Computed values

TiTa2VC3 (R3m) was studied in PBEsol+DMFT, where its Sommerfeld coefficient γ equals 14.273 mJ/(mol K²).
Within PBEsol+DMFT, V<sub>2</sub>FeCu<sub>5</sub> (P-4m2) is found to have a Sommerfeld coefficient γ of 43.408 mJ/(mol K²).
Within PBEsol+DMFT, CoPt<sub>2</sub>Cu (Pmmm) is found to have a Sommerfeld coefficient γ of 50.80 mJ/(mol K²).
The (001) surface of ScPdIn2 (Cmcm) (3.6 Å film) was studied in PBEsol+DMFT, where its Sommerfeld coefficient γ equals 12.668 mJ/(mol K²).
Within PBEsol+DMFT, ZrCo<sub>2</sub>P<sub>2</sub> (P-3m1) (at 1.5 GPa) is found to have a Sommerfeld coefficient γ of 13.570 mJ/(mol K²).
PdGeS<sub>4</sub> (P2/m) (at 4 GPa) was studied in PBEsol+DMFT, where its Sommerfeld coefficient γ equals 0.828 mJ/(mol K²).
Hf4Co2Cu (R-3m) (-2.4% uniaxial strain along [0001]) was studied in PBEsol+DMFT, where its Sommerfeld coefficient γ equals 19.383 mJ/(mol K²).
Nb<sub>2</sub>GaAl<sub>3</sub> (R-3m) (on the lattice of Hf2GaAl3) was studied in PBEsol+DMFT, where its Sommerfeld coefficient γ equals 9.576 mJ/(mol K²).
TiAgZnAl (Pmmm) was studied in PBEsol+DMFT, where its Sommerfeld coefficient γ equals 8.816 mJ/(mol K²).
Nb<sub>2</sub>VRh (Ama2) was studied in PBEsol+DMFT, where its Sommerfeld coefficient γ equals 9.996 mJ/(mol K²).
CoPdAu<sub>2</sub>Sn<sub>4</sub> (C2/m) (-0.8% biaxial strain in the (100) plane) was studied in PBEsol+DMFT, where its Sommerfeld coefficient γ equals 12.032 mJ/(mol K²).
L12 TiCo3 (Pm-3m) was studied in PBEsol+DMFT, where its Sommerfeld coefficient γ equals 22.500 mJ/(mol K²).
Within PBEsol+DMFT, Ru2Cu7Al3 (I-4m2) (+2% biaxial strain in the (001) plane) is found to have a Sommerfeld coefficient γ of 19.84 mJ/(mol K²).
Within PBEsol+DMFT, the (111) Ni<sub>6</sub>Zn<sub>2</sub>C surface (Fm-3m) (8.3 Å film) is found to have a Sommerfeld coefficient γ of 15.489 mJ/(mol K²).
FeRh<sub>2</sub>S<sub>4</sub> (P-1) (+1% uniaxial strain along [001]) was studied in PBEsol+DMFT, where its Sommerfeld coefficient γ equals 21.007 mJ/(mol K²).
Ta<sub>5</sub>Mo<sub>2</sub> (R-3m) was studied in PBEsol+DMFT, where its Sommerfeld coefficient γ equals 16.541 mJ/(mol K²).
TiCo2Si (Fm-3m) was studied in PBEsol+DMFT, where its Sommerfeld coefficient γ equals 21.344 mJ/(mol K²).
HfTaWMo (Pm) was studied in PBEsol+DMFT, where its Sommerfeld coefficient γ equals 9.824 mJ/(mol K²).
NbVPt2 (P4/mmm) was studied in PBEsol+DMFT, where its Sommerfeld coefficient γ equals 7.200 mJ/(mol K²).
V<sub>3</sub>Te<sub>2</sub>Se<sub>4</sub> (Cm) (+1% uniaxial strain along [010]) was studied in PBEsol+DMFT, where its Sommerfeld coefficient γ equals 25.776 mJ/(mol K²).
Ti<sub>3</sub>SnN (Cmcm) was studied in PBEsol+DMFT, where its Sommerfeld coefficient γ equals 9.555 mJ/(mol K²).
When CoB (Pnma) is measured, the Sommerfeld coefficient is 0.66 mJ/(mol K²). Within PBEsol+DMFT, CoB (Cmcm) is found to have a Sommerfeld coefficient γ of 1.974 mJ/(mol K²).
CrIr<sub>3</sub> (Pm-3m) (+0.75% shear strain between [110] and [001]) was studied in PBEsol+DMFT, where its Sommerfeld coefficient γ equals 16.188 mJ/(mol K²).
TaRu (P4/mmm) (-1% biaxial strain in the (100) plane) was studied in PBEsol+DMFT, where its Sommerfeld coefficient γ equals 5.062 mJ/(mol K²).
Zr<sub>4</sub>NiGe (I422) was studied in PBEsol+DMFT, where its Sommerfeld coefficient γ equals 16.824 mJ/(mol K²).
Mn<sub>2</sub>FeCoN<sub>4</sub> (I-4) was studied in PBEsol+DMFT, where its Sommerfeld coefficient γ equals 31.688 mJ/(mol K²).
Within PBEsol+DMFT, Ir<sub>4</sub>CoAl<sub>5</sub> (P4/mmm) is found to have a Sommerfeld coefficient γ of 7.28 mJ/(mol K²).
Within PBEsol+DMFT, CrCo<sub>7</sub> (P4/mmm) (-3% biaxial strain in the (001) plane) is found to have a Sommerfeld coefficient γ of 70.960 mJ/(mol K²).
Within PBEsol+DMFT, V<sub>2</sub>Ir<sub>3</sub>Zn (P4/mmm) is found to have a Sommerfeld coefficient γ of 16.440 mJ/(mol K²).
Within PBEsol+DMFT, W<sub>3</sub>Mo<sub>3</sub>Al<sub>2</sub> (R32) (remark: doubtful: differences from other cells or methods may come from unequal k-meshes, smearings or other settings) is found to have a Sommerfeld coefficient γ of 9.288 mJ/(mol K²).
Ti<sub>3</sub>Pd<sub>2</sub> (P4/mmm) was studied in PBEsol+DMFT, where its Sommerfeld coefficient γ equals 15.900 mJ/(mol K²).
Within PBEsol+DMFT, WMoGeSi<sub>3</sub> (Amm2) is found to have a Sommerfeld coefficient γ of 1.152 mJ/(mol K²).